DFT results

Task: estimate the DFT (r2SCAN) result for EuCuOSe (space group P4/nmm).
Answer: total magnetic moment 6.18 μB per formula unit

Task: estimate the DFT (PBE) result for LaCuS2 (space group Pnma).
Answer: net magnetic moment 0.00 μB per formula unit

Q: What does HSE06+D3 give for antiperovskite Fe4N?
A: The net moment is 11.02 μB/formula unit.

Q: What does r²SCAN+rVV10 give for PtPoO4 (space group P2_1/m, no. 11)?
A: The magnetic moment is 0.00 μB/formula unit.

Task: estimate the LDA (VWN) result for B1 CrC (remark: other calculations of this phase find no net moment).
Answer: net magnetic moment per formula unit 1.01 μB

Task: estimate the r²SCAN+U result for Ti4Ce3LaO12 (space group Pm, no. 6).
Answer: magnetic moment 7.0 μB/formula unit

Q: What does r²SCAN+rVV10 give for Bi3PtSr3Fr5 (space group Pmn2_1, no. 31)?
A: The net magnetic moment per formula unit is 0.00 μB.

Task: estimate the DFT (PBEsol) result for Co3Li2F8 (space group R-3m, no. 166) (remark: another spin order may be lower).
Answer: net moment 9.00 μB per formula unit

Q: What does DFT (r2SCAN) give for Ta4V13Cr3B16 (space group I4/m)?
A: The net magnetic moment is 0.00 μB/formula unit.

Task: estimate the DFT (r2SCAN) result for Zr2Fe (space group I4/mcm).
Answer: total magnetic moment 1.55 μB per formula unit

Task: estimate the DFT-LDA result for NiCa2O3Br (space group P4/nmm, no. 129).
Answer: magnetic moment per formula unit 0.90 μB

Task: estimate the DFT (r2SCAN) result for LaAuO2 (space group R-3m).
Answer: net moment 0.00 μB per formula unit

Task: estimate the r²SCAN+rVV10 result for AlNi2KO6 (space group P1, no. 1).
Answer: net moment per formula unit 0.00 μB

Q: What does r²SCAN+rVV10 give for GaO (space group Imm2, no. 44)?
A: The net magnetic moment per formula unit is 0.00 μB.

Task: estimate the DFT (PBE) result for C14 ScFe2 (space group P63/mmc).
Answer: magnetic moment 2.66 μB/formula unit

Q: What does HSE06+D3 give for EuF2 (space group Fm-3m) (remark: in its own antiferromagnetic order)?
A: The total magnetic moment is 0.00 μB/formula unit.

Q: What does r²SCAN+rVV10 give for AlGaZn2Te4 (space group I-42m, no. 121)?
A: The magnetic moment is 0.00 μB/formula unit.

Q: What does DFT (r2SCAN) give for GaGdGe (space group I4_1md, no. 109)?
A: The magnetic moment per formula unit is 0.00 μB.

Task: estimate the DFT (r2SCAN) result for AlNiLi (space group Fdd2, no. 43).
Answer: total spin moment 0.00 μB/formula unit

Task: estimate the r²SCANh result for LaKF4 (space group I4_1/amd, no. 141).
Answer: net magnetic moment 0.00 μB/formula unit

Q: What does DFT (r2SCAN) give for Be3Pd (space group Pm-3m, no. 221)?
A: The magnetic moment is 0.00 μB per formula unit.

Task: estimate the DFT (r2SCAN) result for Sr2MgWO6 (space group C2/m).
Answer: net magnetic moment 0.00 μB per formula unit

Q: What does DFT (r2SCAN) give for NbHf2Sb (space group I-4, no. 82)?
A: The magnetic moment per formula unit is 0.00 μB.

Q: What does r²SCAN+rVV10 give for TiTaS4 (space group C2/m)?
A: The net magnetic moment is 0.00 μB/formula unit.

Task: estimate the HSE06+D3 result for CsAs4O6F (space group P6/mmm, no. 191).
Answer: net moment per formula unit 0.00 μB

Task: estimate the r²SCAN+rVV10 result for Ca3K2O4 (space group R-3m, no. 166).
Answer: magnetic moment 0.00 μB/formula unit

Q: What does hybrid DFT (HSE06) give for Ba5SrIn4O12 (space group Cmmm)?
A: The magnetic moment is 0.00 μB/formula unit.

Task: estimate the PBE+D3 result for GaGd4SbS9 (space group Aea2, no. 41).
Answer: net magnetic moment 0.00 μB per formula unit

Q: What does PBE+D3(BJ) give for SbVSe2Te2 (space group P2/m, no. 10)?
A: The total magnetic moment per formula unit is 0.00 μB.

Q: What does DFT (r2SCAN) give for CaCl2O8 (space group P-1, no. 2)?
A: The net moment is 0.00 μB/formula unit.

Q: What does r²SCAN+U give for Pb5Cu4Nb5 (space group Cmmm, no. 65)?
A: The total spin moment per formula unit is 0.00 μB.

Q: What does DFT (r2SCAN) give for MnMg3Cs4F12 (space group R-3m, no. 166) (remark: another spin order may be lower)?
A: The total magnetic moment is 5.0 μB per formula unit.